{"compound": "Ca₈Pt₂Sn", "space_group": "C2/m, monoclinic", "method": "r2SCAN", "permittivity at 633 nm (ε1)": -3.7, "permittivity at 633 nm (ε2)": 13}
{"compound": "RaIr4S8", "space_group": "C2/m", "method": "HSE06", "calculated band gap [eV]": 1.5}
{"compound": "LaHg₂", "space_group": "P6/mmm, hexagonal", "method": "isotropic Eliashberg theory in PBEsol", "superconducting temperature by isotropic Eliashberg theory [K]": 2.1}
{"compound": "TlYSe2", "space_group": "R-3m", "method": "r²SCAN+rVV10", "mean phonon frequency (Tl) [cm-1]": 44, "mean phonon frequency (Y) [cm-1]": 140, "mean phonon frequency (Se) [cm-1]": 128}
{"compound": "ScInHfO₅(102)", "space_group": "Pnma, orthorhombic", "method": "r2SCAN", "surface energy [J/m²]": 0.9}
{"compound": "Ti₆VNi₅", "space_group": "P2/m, monoclinic", "method": "r2SCAN", "site moments (V) [μB]": -1.80}
{"compound": "defect zinc blende Si₃P₄(100)", "system": "Si-terminated, with 2 P beneath, from the bulk band edges", "method": "HSE06", "surface electron affinity [eV]": 4.2}
{"compound": "Ba₃La₃Ti₄NbO₁₈", "space_group": "R3m, rhombohedral", "method": "HSE06", "calculated band gap [eV]": 4.0}